rhombohedral CaCs$_{2}$F$_{6}$Hg [R3] was studied in r²SCAN, where its electron self-trapping energy equals 1.48 eV, its energy of the self-trapped electron level below the conduction band edge equals 3.44 eV and its self-trapping energy E$_{ST}$ of an electron polaron on a metal or metalloid atom equals 1.48 eV.